{"compound": "PdNaH", "space_group": "P4/mmm", "method": "PBEsol", "total spin moment [μB/formula unit]": 0.00}
{"compound": "Heusler Co2MnGa", "space_group": "Fm-3m", "method": "r2SCAN", "total spin moment [μB/formula unit]": 4.41}
{"compound": "Mn2ErGe2", "space_group": "I4/mmm", "method": "PBEsol+U", "remark": "other calculations of this phase find no net moment", "total spin moment [μB/formula unit]": 6.33}
{"compound": "Sn3MgCs2Ge", "space_group": "R3m", "method": "r2SCAN", "total spin moment [μB/formula unit]": 0.00}
{"compound": "Nb2Ag2S5", "space_group": "P2_1/m", "method": "r²SCAN+rVV10", "total spin moment [μB/formula unit]": 0.00}
{"compound": "VMoF8", "space_group": "Amm2", "method": "r²SCAN+U+rVV10", "total spin moment [μB/formula unit]": 0.00}
{"compound": "Y5AsTe4", "space_group": "R-3m", "method": "r²SCAN+rVV10", "total spin moment [μB/formula unit]": 0.00}
{"compound": "Tl2AuNbO4", "space_group": "Cm", "method": "r²SCAN+rVV10", "total spin moment [μB/formula unit]": 0.00}
{"compound": "Fe3Pb2O5", "space_group": "P2/m", "method": "r2SCAN", "total spin moment [μB/formula unit]": 0.01}
{"compound": "TaAs2 (tantalum diarsenide)", "space_group": "P2_1/c", "method": "r2SCAN", "total spin moment [μB/formula unit]": 0.00}
{"compound": "Sc5Lu6TlO18", "space_group": "P2_1/c", "method": "r2SCAN", "total spin moment [μB/formula unit]": 0.00}
{"compound": "orthorhombic calcium tin oxide", "method": "r2SCAN", "total spin moment [μB/formula unit]": 0.00}
{"compound": "wolframite-type manganese molybdate", "space_group": "P2/c", "method": "HSE06+D3", "remark": "D3 may have made this false; in its own antiferromagnetic order", "total spin moment [μB/formula unit]": 0.00}
{"compound": "RbBe3H7", "space_group": "C2", "method": "r2SCAN", "total spin moment [μB/formula unit]": 0.00}
{"compound": "OsRb4O4", "space_group": "C2/m", "method": "r2SCAN", "total spin moment [μB/formula unit]": 0.00}
{"compound": "CuLa2KTeS3", "space_group": "Cmcm", "method": "PBEsol", "total spin moment [μB/formula unit]": 0.00}